Simulation summary

Compound, Symmetry, Theory, Net magnetic moment [μB per atom]
K2Mn2CrS4, Ibam, r²SCAN+rVV10, 0.0
KHgSb, P6_3/mmc, optB86b-vdW, 0.0
CsCoF3, R-3m, DFT-r2SCAN, 0.0
AlGe2Se, P-3m1, r²SCAN+rVV10, 0.0